PBEsol+DMFT run on Ni2TeSe3 (space group R-3m) finished: electronic heat capacity coefficient γ = 9.252 mJ/(mol K²)
PBEsol+DMFT run on cobalt monogermanide (100) surface (CoGe) (space group Pnma), 5.4 Å slab finished: electronic heat capacity coefficient γ = 30.06 mJ/(mol K²)
PBEsol+DMFT run on GaRuSr2N (space group P4/mmm) finished: electronic heat capacity coefficient γ = 5.250 mJ/(mol K²)
PBEsol+DMFT run on Co3Ir (space group Imm2) finished: electronic heat capacity coefficient γ = 44.88 mJ/(mol K²)
PBEsol+DMFT run on NiCoTi2Si2 (space group R3m) finished: electronic heat capacity coefficient γ = 12.096 mJ/(mol K²)
PBEsol+DMFT run on Ni2SrSb2 (100) surface (space group P4/nmm), 4.5 Å slab finished: electronic heat capacity coefficient γ = 15.565 mJ/(mol K²)
PBEsol+DMFT run on AlCuIrRu (110) surface (space group P4mm), 6.1 Å slab finished: electronic heat capacity coefficient γ = 10.764 mJ/(mol K²)
PBEsol+DMFT run on AlPtCo5Nb (space group Amm2) finished: electronic heat capacity coefficient γ = 48.456 mJ/(mol K²)